Simulation summary

| Formula | Symmetry | Theory | Result |
|---|---|---|---|
| Bi3NbO8 | Pc, no. 7 | r2SCAN+rVV10 | unit cell volume 336.0 Å³; number of atoms in the cell 24 |
| GeBiSbS4 | I-4m2, no. 119 | LDA | unit cell volume 318.5 Å³; number of atoms in the cell 14 |
| RhSeCl | P63mc, no. 186 | r2SCAN+rVV10 | unit cell volume (6 atoms) 124.9 Å³ |
| Cs5Au3Sn2 | P-4, no. 81 | r²SCAN | unit cell volume (Z = 2) 970.0 Å³ |